HSE06 gives monoclinic Hg2Ag2Te3O12 [P21/c, no. 14] a formation energy of -0.66 eV/atom.
PBEsol gives Ir5Ni [P4/mmm] a lowest optical phonon at the zone centre (negative if imaginary) of 81.77 cm⁻¹.
r²SCAN+rVV10 gives a MoSe2/In2Se3-up van der Waals heterostructure a binding energy of 15.4 meV/Å², a spacing of 3.46 Å and an interface dipole of -0.175 eV.
r²SCAN+rVV10 with HSE06 band edges predicts that N_S in orthorhombic SrS3 (strontium trisulfide) [Aea2, no. 41] (Wyckoff site 8b, x = 0.14, y = 0.17, z = 0.64, growth conditions minimizing the defect formation energy) (remark: further charges may be stable) has a formation energy with Fermi level in mid gap of 2.69 eV.
r²SCAN+rVV10 gives cubic GdLiCs2I6 [Fm-3m, no. 225] an energy above hull of 1 meV/atom, a cohesive energy of 3.28 eV/atom, a density of 4.69 g/cm³ and a formation energy with spin-orbit coupling of -1.645 eV/atom.
LDA gives YFe2S3 [P-3m1] (remark: not the ground state) a magnetic moment of 1.15 μB/atom.
MACE-MPA-0 (machine-learned potential) gives orthorhombic FeMg2PN4 [Fmm2, no. 42] a bulk modulus of 159 GPa.
r²SCAN+rVV10 gives V_Te⁰ in B1 lead telluride (under tellurium-rich conditions) a change of net moment of 0.0 μB.